DFT results

Compound	Space group	System	Theory	Remark	Result
Ga2SrAs2	P2/m	holes in the valence band	r2SCAN + SOC	The undoped crystal's own electrons and holes change the coefficient by 10 μV/K or more up to 10¹⁹ per cm³ at 900 K, and the second set's often at heavier doping and lower temperature too. Those values hang on the gap, and on giving electrons and holes the same relaxation time. r2SCAN usually makes a gap too narrow. HSE06 gives these bands a gap of 0.83 eV	Seebeck coefficient at 900 K (doping 1e+18 per cm³) 124 μV/K; Seebeck coefficient at 900 K (doping 1e+19 per cm³) 341 μV/K; Seebeck coefficient at 900 K (doping 1e+20 per cm³) 165 μV/K
Ba3S4I2	C2/c	iodine-site vacancy, in equilibrium with the host's decomposition products	r2SCAN+rVV10 with HSE06 band edges	-	formation energy with Fermi level in mid gap 1.04 eV